At the MS0 level, ZrWMo2Si8 (P4/mmm, no. 123) shows a cell volume of 169.1 Å³ and a number of atoms in the cell of 12. According to r²SCAN, ZrTiO4 (Pmn21) has a cell volume (12 atoms) of 227.2 Å³ and a volume per atom of 18.93 Å³. According to PET-MAD-S 1.6 (machine-learned potential), Ga3AlN4 (I-42m, no. 121) has a cell volume of 178.1 Å³ and a number of formula units Z of 2. At the GGA-PBEsol level, RbSiH3 (P21/m, no. 11) shows a cell volume (10 atoms) of 171.7 Å³ and a volume per atom of 17.17 Å³. According to GGA-PBEsol, GeTiO3 (P4mm, no. 99) has a cell volume of 61.89 Å³ and a number of atoms in the cell of 5. At the mBEEF level, B2 PdCu (Pm-3m, no. 221) shows a cell volume (Z = 1) of 26.22 Å³ and a volume per atom of 13.11 Å³. According to r²SCAN, CaCr4C4 (I4/m, no. 87) has a cell volume (Z = 2) of 194.2 Å³. At the r²SCAN level, 4H-Si (P63/mmc) shows a cell volume of 160.9 Å³ and a number of atoms in the cell of 8. At the r²SCAN level, Fe3Ir5 (Cmmm) shows a cell volume (Z = 2) of 217.3 Å³ and a volume per atom of 13.58 Å³. According to PET-OMat-S (machine-learned potential), KNi2S2 (I4/mmm, no. 139) has a cell volume of 181.3 Å³ and a number of formula units Z of 2. At the DFT-LDA level, Sn3CdSSe3 (R3m, no. 160) shows a cell volume (hexagonal axes, 24 atoms) of 578.5 Å³. At the HSE level, Pb2SeTe (Pmmn, no. 59) shows a cell volume of 255.8 Å³ and a number of formula units Z of 2. According to MS-PBEl, SrLaAuGa (F-43m, no. 216) has a cell volume (Z = 4) of 441.7 Å³. At the DFT-LDA level, W2RuPd2Si4 (P3m1, no. 156) shows a cell volume (9 atoms) of 143.1 Å³. According to GGA-PBEsol, LiMg (P-6m2, no. 187) has a cell volume (2 atoms) of 42.20 Å³ and a volume per atom of 21.10 Å³. According to r²SCAN, YFe4B12 (Immm, no. 71) has a cell volume of 368.2 Å³ and a number of formula units Z of 2.